Within r2SCAN and HSE06, tetragonal Sr₂Mn₂OSe₂F₂ in I4/mmm, #139 is found to have a highest polar longitudinal frequency of 500 cm-1.
tetragonal In₂Te₂S in I4₁md, #109 was studied in r2SCAN+SOC, where its undoped Seebeck coefficient with scattering by density of states (900 K) equals -9 μV/K.
Within r2SCAN+SOC, tetragonal RuPd₄Pt₅ in P4/mmm, #123 is found to have a magnetic anisotropy constant of 0.65 MJ/m³ and a magnetic anisotropy energy of 0.12 meV per magnetic atom.
Within r2SCAN+rVV10, C6H8GdNO9S in P-1 is found to have a bulk over shear modulus of 2.17, a longitudinal sound speed of 3.90 km/s, a transverse sound speed of 2.08 km/s, a mean sound speed of 2.32 km/s, a Debye temperature of 315 K and a minimum lattice thermal conductivity of 0.93 W/(m K).
Within r2SCAN+rVV10 with HSE06 band edges, the PbO(100) [Pbcm]/Ba₂PbO₄(110) [I4/mmm] heterojunction is found to have a valence offset (film less substrate) of 0.934 eV and a conduction offset (film less substrate) of 1.42 eV.
hexagonal Pd₃AgAu₃ in P6₃/m, #176 was studied in r²SCAN, where its unscreened plasma energy of free electrons equals 4.74 eV, its least unscreened plasma energy over polarisations equals 4.54 eV, its lowest plasmon equals 22.59 eV, its plasmonic quality −ε1/ε2 at 633 nm equals 0.34, its sunlight absorbed by an opaque piece equals 37 % and its daylight through a 10 nm film equals 26 %.
rhombohedral Zr₃Al₄C₆ in R3̄m, #166 was studied in HSE06+SOC, where its undoped Seebeck coefficient with scattering by density of states (300 K) equals -20 μV/K, its undoped Seebeck coefficient with scattering by density of states (600 K) equals -29 μV/K and its undoped Seebeck coefficient with scattering by density of states (900 K) equals -38 μV/K.
orthorhombic Ta₃V₂W in Cmmm, #65 was studied in HSE06, where its calculated band gap equals 0.0 eV.
Within HSE06, orthorhombic Sc₅SbSe₄ in Immm, #71 is found to have a calculated band gap of 0.0 eV.
TiNb2C3 in Immm was studied in r2SCAN with the coupling to phonons, where its Sommerfeld coefficient γ in r2SCAN equals 7.42 mJ/(mol K²).
Within HSE06, orthorhombic CsBaP in Pnma, #62 is found to have a calculated least direct gap of 1.97 eV and a calculated band gap with spin-orbit coupling of 1.97 eV.
Ge on Li's site in Li2GeO3 in Cmc21 was studied in r2SCAN with HSE06 band edges (remark: further charges may be stable), where its emission width at 300 K (electron capture at charge +3) equals 0.64 eV.
Within r2SCAN+rVV10 with HSE06 band edges, v_S in hexagonal W₂MoSe₂S₄ in P6̄m2, #187 (2h position, fractional coordinates 1/3, 2/3, 0.41) (remark: further charges may be stable) is found to have a unpaired electrons (charge 0) of 0.00, a unpaired electrons (charge -1) of 1 and a unpaired electrons (charge -2) of 0.00.
Within HSE06+D3, an ultrathin sheet of orthorhombic ordered In₀.₇₅Ga₀.₂₅Se₀.₇₅S₀.₂₅ in Pmc2₁, #26 (number of layers: 1) is found to have a cleavage energy of 0.2 J/m².
HgAlSbTe in R3m was studied in PBEsol, where its bulk modulus equals 48 GPa.
triclinic CuHg₂InTeS₃ in P1, #1 (using the CuHg₂GaTeS₃ cell parameters) was studied in MACE-MPA-0 (machine-learned potential), where its lowest optical phonon at the zone centre (negative if imaginary) equals 25.19 cm⁻¹.